Simulation summary

B1 yttrium monoselenide (YSe) / DFT-r2SCAN / Cv (T = 50 K) 19.0 J/(mol K) / Cv (T = 100 K) 36.0 J/(mol K) / Cv (T = 200 K) 45.6 J/(mol K) / Cv (T = 298 K) 47.8 J/(mol K) / Cv (T = 600 K) 49.4 J/(mol K) / Cv (T = 1000 K) 49.8 J/(mol K)
Mg4SnBiN in Cmcm / DFT-r2SCAN / hull distance 131 meV/atom / crystal binding energy relative to isolated atoms 2.83 eV/atom / DOS(E_F) 0.34 per eV per atom / bare electronic specific heat coefficient γ 5.60 mJ/(mol K²) / D_calc 5.21 g/cc / formation energy per atom including spin-orbit coupling -0.379 eV/atom
Hf3Ti3Ge2Si in P-62m / DFT-r2SCAN / hull distance 0.0 meV/atom / crystal binding energy relative to isolated atoms 5.85 eV/atom / DOS(E_F) 0.46 per eV per atom / bare electronic specific heat coefficient γ 9.90 mJ/(mol K²) / D_calc 9.00 g/cc / formation energy per atom including spin-orbit coupling -0.785 eV/atom
V2Mo4N7 in P63mc / r2SCAN, harmonic / high-to-low edge ratio of the lowest-lying vibrational band gap at the r2SCAN level (1 if no gap opens) 1.08 / vibrational zero-point energy at the r²SCAN level 82.0 meV/atom / vibrational entropy S_vib at 298 K (r2SCAN) 177 J/(mol K)
cesium beryllium telluride (Cs2BeTe2) in Ibam / r2SCAN+rVV10 / phonon entropy at 50 K 56.0 J/(mol K) / phonon entropy at 100 K 114.0 J/(mol K) / phonon entropy at 200 K 186.0 J/(mol K) / phonon entropy at 298 K 232.0 J/(mol K) / phonon entropy at 600 K 316.5 J/(mol K) / phonon entropy at 1000 K 379.5 J/(mol K)
FePd15Cu4 intermetallic in P4/mmm / DFT-r2SCAN / hull distance 16 meV/atom / crystal binding energy relative to isolated atoms 4.17 eV/atom / DOS(E_F) 0.97 per eV per atom / bare electronic specific heat coefficient γ 45.8 mJ/(mol K²) / D_calc 11.15 g/cc
CoMnV4O12 in P1 / r2SCAN+U / phonon entropy at 50 K 29 J/(mol K) / phonon entropy at 100 K 99 J/(mol K) / phonon entropy at 200 K 245 J/(mol K) / phonon entropy at 298 K 364 J/(mol K) / phonon entropy at 600 K 623 J/(mol K) / phonon entropy at 1000 K 839 J/(mol K)
Sc2Ni3Pd3 in Pmmm / DFT-r2SCAN / hull distance 53 meV/atom / crystal binding energy relative to isolated atoms 4.87 eV/atom / DOS(E_F) 0.78 per eV per atom / bare electronic specific heat coefficient γ 14.80 mJ/(mol K²) / D_calc 8.61 g/cc
AgInGa2 intermetallic in P2_1/m / DFT-r2SCAN / hull distance 106 meV/atom / crystal binding energy relative to isolated atoms 2.66 eV/atom / DOS(E_F) 0.35 per eV per atom / bare electronic specific heat coefficient γ 3.28 mJ/(mol K²) / D_calc 7.39 g/cc
silver indium sulfide (Ag2InS3) in Cc / DFT-r2SCAN / hull distance 78 meV/atom / crystal binding energy relative to isolated atoms 3.17 eV/atom / DOS(E_F) 0.57 per eV per atom / bare electronic specific heat coefficient γ 7.98 mJ/(mol K²) / D_calc 4.93 g/cc
monoclinic potassium hexafluoroyttrate (K3YF6) / DFT-r2SCAN / phonon entropy at 50 K 44 J/(mol K) / phonon entropy at 100 K 120 J/(mol K) / phonon entropy at 200 K 244 J/(mol K) / phonon entropy at 298 K 331 J/(mol K) / phonon entropy at 600 K 497 J/(mol K) / phonon entropy at 1000 K 622 J/(mol K)
cubic Laves phase CaRh2 / DFT-r2SCAN / phonon entropy at 50 K 10.5 J/(mol K) / phonon entropy at 100 K 37.2 J/(mol K) / phonon entropy at 200 K 79.2 J/(mol K) / phonon entropy at 298 K 107.1 J/(mol K) / phonon entropy at 600 K 158.1 J/(mol K) / phonon entropy at 1000 K 195.9 J/(mol K)
HfCoIrGa intermetallic in F-43m / DFT-r2SCAN / hull distance 0.0 meV/atom / crystal binding energy relative to isolated atoms 5.96 eV/atom / DOS(E_F) 0.28 per eV per atom / bare electronic specific heat coefficient γ 2.60 mJ/(mol K²) / D_calc 13.97 g/cc / formation energy per atom including spin-orbit coupling -0.698 eV/atom
hafnium vanadium tin sulfide (Hf2VSnS8) in P2/m, isolated sheet, 2 layers thick / PBEsol+DMFT / Sommerfeld constant 32.27 mJ/(mol K²)
NbMoPd6 intermetallic in Pmm2 / DFT-r2SCAN / hull distance 45 meV/atom / crystal binding energy relative to isolated atoms 4.83 eV/atom / DOS(E_F) 0.62 per eV per atom / bare electronic specific heat coefficient γ 11.76 mJ/(mol K²) / D_calc 11.41 g/cc
Ba2Ag4GaSn3 intermetallic in P-4m2 / DFT-r2SCAN / hull distance 46 meV/atom / crystal binding energy relative to isolated atoms 3.19 eV/atom / DOS(E_F) 0.47 per eV per atom / bare electronic specific heat coefficient γ 11.1 mJ/(mol K²) / D_calc 7.21 g/cc / formation energy per atom including spin-orbit coupling -0.378 eV/atom
IrPtGa4 intermetallic in I4_1/amd / DFT-r2SCAN / hull distance 35 meV/atom / crystal binding energy relative to isolated atoms 4.56 eV/atom / DOS(E_F) 0.43 per eV per atom / bare electronic specific heat coefficient γ 6.12 mJ/(mol K²) / D_calc 10.72 g/cc / formation energy per atom including spin-orbit coupling -0.514 eV/atom
Nb3Al5 in Cmmm / DFT-PBEsol / lowest optical phonon frequency at Γ (imaginary shown as negative) 131.4 1/cm / α_V/3 (300 K) 8.493 ppm/°C / thermodynamic Grüneisen parameter γ_th at 300 K 1.550 / C_p(300 K) 183.04 J/(mol K) / standard entropy at 298.15 K 200.80 J/(mol K)
TiTa3B8 in P6/mmm / DFT-r2SCAN / hull distance 39 meV/atom / crystal binding energy relative to isolated atoms 7.31 eV/atom / DOS(E_F) 0.25 per eV per atom / bare electronic specific heat coefficient γ 7.2 mJ/(mol K²) / D_calc 10.46 g/cc / formation energy per atom including spin-orbit coupling -0.800 eV/atom
Ba2Zn3 intermetallic in Immm / DFT-r2SCAN / hull distance 0.0 meV/atom / crystal binding energy relative to isolated atoms 1.91 eV/atom / DOS(E_F) 0.56 per eV per atom / bare electronic specific heat coefficient γ 6.60 mJ/(mol K²) / D_calc 5.25 g/cc
ZrTaNb2 intermetallic in Fm-3m / PBEsol+DMFT / Sommerfeld constant 18.956 mJ/(mol K²)
ZrTi2O in Cmmm / PBEsol+DMFT / Sommerfeld constant 7.728 mJ/(mol K²)
Sc4Co3Al16 intermetallic in P4/mmm / r2SCAN, harmonic, at constant volume / harmonic phonon specific heat C_ph at 298 K using the r2SCAN functional 501 J/(mol K)
Ruddlesden–Popper Sr3V2O7 / PBEsol+DMFT / Sommerfeld constant 18.76 mJ/(mol K²)
La4AuSn in P21/m / DFT-r2SCAN / hull distance 55 meV/atom / crystal binding energy relative to isolated atoms 4.37 eV/atom / DOS(E_F) 0.92 per eV per atom / bare electronic specific heat coefficient γ 13.02 mJ/(mol K²) / D_calc 7.67 g/cc / formation energy per atom including spin-orbit coupling -0.646 eV/atom
BaIn3Bi2 intermetallic in C2/m / r2SCAN+rVV10 / hull distance 60 meV/atom / crystal binding energy relative to isolated atoms 2.93 eV/atom / DOS(E_F) 0.40 per eV per atom / bare electronic specific heat coefficient γ 5.70 mJ/(mol K²) / D_calc 7.72 g/cc / formation energy per atom including spin-orbit coupling -0.383 eV/atom
hafnium titanium silicide (HfTi2Si2) in P4/mbm / PBEsol+DMFT / Sommerfeld constant 10.125 mJ/(mol K²)
Ag3TeS3 in P21/m / DFT-r2SCAN / hull distance 87 meV/atom / crystal binding energy relative to isolated atoms 2.83 eV/atom / DOS(E_F) 0.27 per eV per atom / bare electronic specific heat coefficient γ 4.41 mJ/(mol K²) / D_calc 5.57 g/cc / formation energy per atom including spin-orbit coupling -0.010 eV/atom
magnesium indium fluoride (Mg3In2F8) in C2/m / r2SCAN+rVV10 / phonon entropy at 50 K 43 J/(mol K) / phonon entropy at 100 K 108 J/(mol K) / phonon entropy at 200 K 234 J/(mol K) / phonon entropy at 298 K 335 J/(mol K) / phonon entropy at 600 K 542 J/(mol K) / phonon entropy at 1000 K 703 J/(mol K)
La8Ge3SbTe4 in R-3m / r2SCAN+rVV10 / hull distance 0.0 meV/atom / crystal binding energy relative to isolated atoms 5.24 eV/atom / DOS(E_F) 0.20 per eV per atom / bare electronic specific heat coefficient γ 7.5 mJ/(mol K²) / D_calc 6.17 g/cc / formation energy per atom including spin-orbit coupling -1.562 eV/atom
Ta3W intermetallic in Cmmm / DFT-r2SCAN / hull distance 39 meV/atom / crystal binding energy relative to isolated atoms 7.98 eV/atom / DOS(E_F) 0.98 per eV per atom / bare electronic specific heat coefficient γ 9.28 mJ/(mol K²) / D_calc 17.32 g/cc / formation energy per atom including spin-orbit coupling -0.023 eV/atom
V2Al3Zn3 intermetallic in C222 / PBEsol+DMFT / Sommerfeld constant 25.152 mJ/(mol K²)